Cd2GeSiP4 (I-4) was studied in r²SCAN, where its E(VB) − E(VB−1) equals 0.17 eV.
the lithium praseodymium arsenide Li3PrAs2 (P-3m1) was studied in r²SCAN, where its E(VB) − E(VB−1) equals 0.11 eV.
Within r2SCAN+rVV10, the rubidium lanthanum yttrium selenide Rb2LaYSe4 (P2/m) is found to have an E(VB) − E(VB−1) of 0.00 eV.
Within r2SCAN+rVV10, RbPa2SbS8 (Cm) is found to have an E(VB) − E(VB−1) of 0.60 eV.
the lithium thallium zinc sulfide LiTlZnS2 (I-4m2) was studied in r²SCAN, where its E(VB) − E(VB−1) equals 0.33 eV.
C7H7ClN4 (P21/c) was studied in r2SCAN+rVV10, where its E(VB) − E(VB−1) equals 0.00 eV.
Within r2SCAN+rVV10, LaHI2 (R3m) is found to have an E(VB) − E(VB−1) of 0.30 eV.
Cd2TeS (P3m1) was studied in r2SCAN+rVV10, where its E(VB) − E(VB−1) equals 0.00 eV.